1. CaRu2P2 (space group No. 139): MACE-MPA-0 (machine-learned potential) unit cell volume 164.0 Å³, number of atoms in the cell 10, volume per atom 16.40 Å³
2. rock-salt YbS (space group Fm-3m): PBEsol, at 300 K with vibrations, on the crystal relaxed again in that volume of the conventional unit cell (8 atoms) 165.5 Å³
3. Y2Zr2Se7 (space group C2/m): r2SCAN unit cell volume (Z = 2) 713.4 Å³
4. W5NiSi10P20 (space group No. 36): r2SCAN+rVV10 volume of the unit cell 2599 Å³, number of atoms in the cell 144, volume per atom 18.05 Å³
5. Ba2ScMg3Sn4 (space group No. 115): r2SCAN unit cell volume (Z = 1) 297.9 Å³
6. rocksalt zirconium nitride (space group No. 225): r2SCAN unit-cell volume (8 atoms) 96.55 Å³, volume per atom 12.07 Å³
7. HgAlSI (space group No. 156): r2SCAN volume of the conventional unit cell (Z = 1) 121.7 Å³, volume per atom 30.43 Å³
8. HfMn2Ge2 (space group No. 139): r2SCAN cell volume V 154.1 Å³, number of atoms in the cell 10